Computed values

rev-vdW-DF2 gives TaS<sub>2</sub> (P-6m2) a unit cell volume (Z = 4) of 231.9 Å³.
r2SCAN+rVV10 gives Al<sub>3</sub>O<sub>3</sub>N (Pm-3m) a unit cell volume of 58.45 Å³, a number of formula units Z of 1 and a volume per atom of 8.350 Å³.
r²SCAN gives Sc<sub>6</sub>MnNi (P2<sub>1</sub>/m) a volume of the conventional unit cell of 337.8 Å³, a number of formula units Z of 2 and a volume per atom of 21.11 Å³.
SevenNet-0+D3(BJ) (machine-learned potential) predicts that ZrTiS<sub>2</sub>Se<sub>2</sub> (P3m1) has a unit cell volume of 125.7 Å³ and a number of formula units Z of 1.
r2SCAN+U gives K<sub>2</sub>Mn<sub>3</sub>V<sub>2</sub>O<sub>8</sub>(OH)<sub>2</sub> (C2/m) a unit-cell volume (38 atoms) of 483.0 Å³.
GGA-PBEsol gives CdMg3O4 (Pm) a volume of the conventional unit cell of 103.2 Å³ and a number of formula units Z of 1.
PET-OMat-S (machine-learned potential) predicts that Ti2Si3C5 (P3m1) has a volume of the unit cell of 115.8 Å³ and a number of atoms in the cell of 10.
GGA-PBEsol gives CrWMoO<sub>9</sub> (P2/m) a volume of the unit cell of 169.4 Å³ and a number of formula units Z of 1.
r²SCAN predicts that AgSb (Cmcm) has a volume of the conventional unit cell of 181.6 Å³ and a number of atoms in the cell of 8.
GGA-PBEsol gives Ga<sub>2</sub>LaYO<sub>6</sub> (R32) a cell volume V (hexagonal axes) of 339.7 Å³ and a number of formula units Z of 3.
r2SCAN+D3(BJ) gives AgHg<sub>2</sub>InSe<sub>4</sub> (I-42m) a unit cell volume of 453.3 Å³ and a number of atoms in the cell of 16.
r2SCAN+rVV10 predicts that Mn4OSe3 (P-4m2) has a unit cell volume (Z = 1) of 163.1 Å³ and a volume per atom of 20.39 Å³.
r²SCAN predicts that Ag<sub>2</sub>CuPSe<sub>4</sub> (I-4) has a volume of the conventional unit cell (16 atoms) of 373.1 Å³ and a volume per atom of 23.32 Å³.
GGA-PBE predicts that ScAl<sub>3</sub>N<sub>4</sub> (P-43m) has a cell volume V of 92.87 Å³, a number of formula units Z of 1 and a volume per atom of 11.61 Å³.
rVV10 predicts that Mg3CdHf4Au6 (Pm) has a conventional cell volume (14 atoms) of 293.6 Å³ and a volume per atom of 20.97 Å³.
r²SCAN gives La<sub>2</sub>SeS<sub>3</sub> (Imm2) a volume of the conventional unit cell of 326.3 Å³, a number of atoms in the cell of 12 and a volume per atom of 27.19 Å³.
SevenNet-0 (machine-learned potential) predicts that CdH<sub>4</sub>O<sub>2</sub>Br<sub>2</sub> (C2/m) has a unit cell volume of 326.2 Å³ and a number of formula units Z of 2.
r²SCAN predicts that Ta<sub>13</sub>Sn<sub>2</sub>C<sub>12</sub> (P-3m1) has a cell volume of 342.6 Å³ and a number of formula units Z of 1.
PET-MAD-S 1.6 (machine-learned potential) gives BaSrLa<sub>2</sub>Ag<sub>8</sub> (Immm) a unit-cell volume (24 atoms) of 636.8 Å³ and a volume per atom of 26.54 Å³.
PET-MAD-S 1.6+D3(BJ) (machine-learned potential) gives GaBNP (P3m1) a volume of the conventional unit cell (Z = 1) of 46.57 Å³.
r2SCAN+U predicts that LaCuO<sub>3</sub> (Ibca) has a cell volume of 562.4 Å³ and a number of atoms in the cell of 40.
r²SCAN gives Mg<sub>2</sub>ZnN<sub>2</sub> (C2/m) a unit cell volume of 265.2 Å³ and a number of atoms in the cell of 20.
r2SCAN-L gives TiIn<sub>3</sub> (I4/mmm) a unit cell volume (Z = 2) of 170.3 Å³.
r2SCAN+U predicts that TiTa<sub>3</sub>(PO<sub>4</sub>)<sub>6</sub> (P1) has a cell volume V (34 atoms) of 483.8 Å³ and a volume per atom of 14.23 Å³.
revTPSS gives TiNi<sub>2</sub>Sn (Fm-3m) a unit cell volume (Z = 4) of 220.5 Å³.
r²SCAN predicts that FrInS<sub>2</sub> (C2/c) has a cell volume (Z = 4) of 581.8 Å³ and a volume per atom of 36.36 Å³.
PET-OMat-S (machine-learned potential) gives AuBe5-type ZrNi5 (F-43m) a volume of the conventional unit cell (Z = 4) of 298.8 Å³.
MACE-MPA-0 (machine-learned potential) predicts that TiNb<sub>2</sub>Mo (Immm) has a cell volume V (8 atoms) of 137.8 Å³.
r²SCAN predicts that LaAu (Pm-3m) has a unit cell volume (2 atoms) of 53.57 Å³ and a volume per atom of 26.79 Å³.
BLYP gives CSi<sub>3</sub> (R-3m) a conventional cell volume (hexagonal axes, 24 atoms) of 385.4 Å³.
BEEF-vdW gives La2NiO4 (I4/mmm) (remark: not the ground state; doubtful) a unit cell volume (14 atoms) of 192.7 Å³.
PET-OMat-S (machine-learned potential) predicts that AlB2-type MgB<sub>2</sub> has a volume of the unit cell of 28.88 Å³ and a number of atoms in the cell of 3.